Calculated properties

| compound | space group | method | resistivity rise at 300 K [% per K] | resistivity at 77 K [μΩ cm] | resistivity of 8nm wire along best of three axes at 300 K [μΩ cm] | current weighted mean free path at 300 K [nm] | Drude lifetime at 300 K [fs] | electronic thermal conductivity by Wiedemann Franz at 300 K [W/(m K)] |
|---|---|---|---|---|---|---|---|---|
| rock-salt thorium monoarsenide | - | DFT-r2SCAN | 0.35 | 3.3 | 27 | 7.2 | 9.7 | 42 |
| RuSi | Immm | DFT-r2SCAN | 0.38 | 2.2 | 17 | 7.6 | 14 | 37 |
| SnZrTe | P4/nmm, #129 | PBEsol with spin–orbit coupling | 0.36 | 5.8 | 68 | 13 | 31 | 20 |
| CaCu2Ge2 | I4/mmm | DFT-r2SCAN | 0.36 | 1.6 | 17 | 13 | 14 | 74 |
| In₅Y₃ | Cmcm, #63 | DFT-r2SCAN | 0.35 | 8.9 | 64 | 5.8 | 11 | 16 |
| Ni₂CaAs₂ | I4/mmm, #139 | DFT-r2SCAN | 0.35 | 5.0 | 26 | 5.3 | 8.2 | 29 |
| ScSi₃ | Cmcm, #63 | DFT-r2SCAN | 0.39 | 1.9 | 29 | 7.3 | 8.6 | 38 |